Calculated properties

formula & symmetry & system & functional & remark & result \\
\hline
CaBiO3 & R3, rhombohedral & holes in the valence band & r2SCAN with spin–orbit coupling & The holes are so heavy that they may hop rather than move in bands, which the calculation assumes & S (900 K, doping 1e+18 cm⁻³) 830 μV/K; S (900 K, doping 1e+19 cm⁻³) 632 μV/K; S (900 K, doping 1e+20 cm⁻³) 433 μV/K; S (900 K, doping 1e+21 cm⁻³) 233 μV/K \\
Ba3AsN & C2/m, monoclinic & holes in the valence band & HSE06 with spin–orbit coupling & - & S (900 K, doping 1e+18 cm⁻³) 576 μV/K; S (900 K, doping 1e+19 cm⁻³) 382 μV/K; S (900 K, doping 1e+20 cm⁻³) 216 μV/K; S (900 K, doping 1e+21 cm⁻³) 125 μV/K \\
PtSiS & Pca21, orthorhombic & free carriers (electrons) & HSE06 with spin–orbit coupling & - & S (900 K, doping 1e+18 cm⁻³) -604 μV/K; S (900 K, doping 1e+19 cm⁻³) -407 μV/K; S (900 K, doping 1e+20 cm⁻³) -222 μV/K; S (900 K, doping 1e+21 cm⁻³) -94 μV/K \\
CaAlO(BO3) & Ccc2, orthorhombic & free carriers (electrons) & HSE06 with spin–orbit coupling & - & S (900 K, doping 1e+18 cm⁻³) -554 μV/K; S (900 K, doping 1e+19 cm⁻³) -357 μV/K; S (900 K, doping 1e+20 cm⁻³) -172 μV/K \\